| Formula | Space group | System | Theory | Remark | Result | observed |
|---|---|---|---|---|---|---|
| cubic WBeO4 | F-43m, #216 | - | SCAN | doubtful | directionally averaged hole effective mass (harmonic mean) 2.263 mₑ | - |
| tetragonal SnPb2SSe2 | I4mm, #107 | - | r2SCAN meta-GGA | - | directionally averaged hole effective mass (harmonic mean) 0.255 mₑ | - |
| zinc-blende ZnSe | F-43m | -1.5% biaxial strain in the (001) plane | r2SCAN+D3(BJ) | - | directionally averaged hole effective mass (harmonic mean) 0.281 mₑ; strain-induced change in total energy 2.689 meV atom⁻¹; average in-plane normal stress (+ tensile, − compressive) -1.314 GPa | unstrained ZnSe (zincblende, F-43m): hole mass 0.6 m_e (300 K) |
| rock-salt BaTe | Fm-3m | +2% biaxial strain in the (001) plane, other dimensions held | r2SCAN meta-GGA | - | directionally averaged hole effective mass (harmonic mean) 0.447 mₑ; strain-induced change in total energy 8.094 meV atom⁻¹; average in-plane normal stress (+ tensile, − compressive) 1.441 GPa | - |
| zinc-blende AlAs | - | -2% biaxial strain in the (111) plane | MS2 | - | directionally averaged hole effective mass (harmonic mean) 0.294 mₑ; strain-induced change in total energy 10.45 meV atom⁻¹; average in-plane normal stress (+ tensile, − compressive) -3.681 GPa | - |
| 3R-LaCuO2 | - | - | AM05 | doubtful | directionally averaged hole effective mass (harmonic mean) 1.864 mₑ | - |
| trigonal Zn3Cd2Mg3O8 | P3m1, #156 | -3% uniaxial strain along [1-100] | DFT (PBE) | - | directionally averaged hole effective mass (harmonic mean) 0.726 mₑ; strain-induced change in total energy 3.810 meV atom⁻¹; uniaxial stress σ (positive in tension) -2.893 GPa | - |
| O3-NaCoO2 | R-3m | - | LDA (VWN) | - | directionally averaged hole effective mass (harmonic mean) 3.669 mₑ | - |
| 3C-SiC | F-43m | -1.2% uniaxial strain along [110] | GFN1-xTB (tight binding) | - | directionally averaged hole effective mass (harmonic mean) 0.738 mₑ; strain-induced change in total energy 1.802 meV atom⁻¹; uniaxial stress σ (positive in tension) -4.306 GPa | unstrained SiC (3C, F-43m): hole mass 0.45 m_e |
| rhombohedral Zn2STe | R3m, #160 | - | PBE+U | - | directionally averaged hole effective mass (harmonic mean) 0.236 mₑ | - |
| trigonal ZnMgSe2 | P3m1, #156 | - | r2SCAN meta-GGA | - | directionally averaged hole effective mass (harmonic mean) 0.409 mₑ | - |
| monoclinic Zn3MgSe4 | Pm, #6 | - | DFT (PBEsol) | - | directionally averaged hole effective mass (harmonic mean) 0.307 mₑ | - |
| cubic CeO2 | - | -1% uniaxial strain along [111] | LAK | doubtful | directionally averaged hole effective mass (harmonic mean) 1.490 mₑ | - |
| tetragonal NbCs3O8 | I-42m, #121 | - | vdW-DF-cx | doubtful | directionally averaged hole effective mass (harmonic mean) 4.629 mₑ | - |
| InAlO3 | R3m | +2.4% biaxial strain in the (0001) plane | DFT (PBEsol) | doubtful | directionally averaged hole effective mass (harmonic mean) 1.634 mₑ | - |
| rhombohedral ScInO3 | R3c, #161 | at 10 GPa | DFT-LDA | - | directionally averaged hole effective mass (harmonic mean) 1.808 mₑ | - |